DFT results

Cs3RbTlAl3S8 [C2]; r2SCAN, without spin-orbit coupling, at 300 K; electron effective mass for density of states calculations: 1.31 m_0; hole density-of-states effective mass: 5.99 m_0
pyrophanite (manganese titanate) [#148]; r2SCAN+U, without spin-orbit coupling, at 300 K; electron effective mass for density of states calculations: 14.47 m_0; hole density-of-states effective mass: 16.27 m_0
trigonal Sn2Sb2Te4S [#164]; r2SCAN+rVV10; electron effective mass for density of states calculations: 0.19 m_0; hole density-of-states effective mass: 0.09 m_0; smallest vertical gap to the next band up among states near the conduction band edge: 0.21 eV; smallest principal value of the conduction-band effective mass tensor: 0.15 m_0; effective electron mass mn* in the direction of largest mass: 0.25 m_0; absolute CBM offset between spin channels: 0.00 eV
orthorhombic Zr3WN6 [#36]; DFT (r2SCAN); electron effective mass for density of states calculations: 1.75 m_0; hole density-of-states effective mass: 4.28 m_0; smallest vertical gap to the next band up among states near the conduction band edge: 0.42 eV; smallest principal value of the conduction-band effective mass tensor: 0.81 m_0; effective electron mass mn* in the direction of largest mass: 2.08 m_0; absolute CBM offset between spin channels: 0.00 eV
ScGaO3 [C2/m]; r2SCAN, without spin-orbit coupling, at 300 K; electron effective mass for density of states calculations: 0.48 m_0; hole density-of-states effective mass: 5.66 m_0
NH4AlGeO4 [I-4]; DFT (r2SCAN); electron effective mass for density of states calculations: 0.47 m_0; hole density-of-states effective mass: 5.73 m_0; smallest vertical gap to the next band up among states near the conduction band edge: 3.94 eV; smallest principal value of the conduction-band effective mass tensor: 0.48 m_0; effective electron mass mn* in the direction of largest mass: 0.48 m_0; absolute CBM offset between spin channels: 0.00 eV